DFT results

formula, space group, theory, result
MnTe, Cmc21, DFT-PBEsol, conventional cell volume 232.0 Å³; number of formula units Z 4
Sb3AsSe5S, P3m1, r2SCAN+rVV10, volume of the conventional unit cell 260.1 Å³; number of formula units Z 1